[r²SCAN+U] triclinic cupric tungstate: crystallographic density Dx = 7.73 g cm⁻³, ΔE vs. competing phases = -7 meV/atom; vs lab value: density = 7.5 g/cm³ (298 K)
[DFT-r2SCAN] Ca2LaN (I4/mmm): crystallographic density Dx = 3.48 g cm⁻³, ΔE vs. competing phases = 130 meV/atom, E_coh = 3.86 eV atom⁻¹, DOS(EF) = 0.77 per eV per atom
[r²SCAN+rVV10] SnO2-In2O3-ZnO-WO3 glass (19.9 mol% ZnO, 17 mol% In2O3 and 11.7 mol% WO3, balance SnO2) (remark: a learned potential made the glass): dens. = 6.629 g cm⁻³, modulus of elasticity = 103.106 GPa, mean cationic coordination number ⟨CN⟩ = 5.514, mean bond length = 2.064 angstrom, ΔE_form = -1.805 eV atom⁻¹
[DFT-r2SCAN] PdRh5La2B4 (Pmmm): crystallographic density Dx = 9.46 g cm⁻³, ΔE vs. competing phases = 69 meV/atom, E_coh = 6.01 eV atom⁻¹, DOS(EF) = 0.35 per eV per atom